According to r²SCAN, Pd9MnV2 (space group #123) has a volume of the unit cell (Z = 1) of 176.2 Å³ and a volume per atom of 14.68 Å³.
According to r2SCAN+rVV10, V4CoRu3 (space group Im-3m) has a volume of the unit cell (Z = 2) of 208.3 Å³.
According to r2SCAN+D4, ZrMoO2Cl4 (space group C2/m) has a volume of the unit cell of 339.0 Å³, a number of atoms in the cell of 16 and a volume per atom of 21.19 Å³.
At the r²SCAN level, Ga2ZrSc2 (space group #127) shows a volume of the unit cell (10 atoms) of 200.5 Å³.
According to PBEsol, manganese aluminum boride MAB phase has a volume of the unit cell (Z = 2) of 88.35 Å³.
According to SevenNet-0 (machine-learned potential), MoNb3O8 (space group #65) has a volume of the unit cell of 298.2 Å³ and a number of atoms in the cell of 24.
According to MACE-MPA-0 (machine-learned potential), NiCo2Fe4Mn (space group #139) has a volume of the unit cell of 184.2 Å³ and a number of atoms in the cell of 16.
According to r²SCAN, Ti2Rh6B (space group Fm-3m) has a volume of the unit cell of 481.3 Å³ and a number of formula units Z of 4.